Calculated properties

Q: What does vdW-DF give for Ag2HfI6 [R-3]?
A: The cell volume V (hexagonal axes) is 1076 Å³ and the number of formula units Z is 3.

Task: estimate the HSE06 result for ScAuAg [I4mm].
Answer: cell volume V (6 atoms) 111.2 Å³